DFT results

BSE on r2SCAN predicts that S3SbSc [Pnma] (element: S) has a depth of the S K edge's first peak under the conduction band by the Bethe-Salpeter equation of -0.3 eV and a linear dichroism of the S K edge of 0.36 Mb.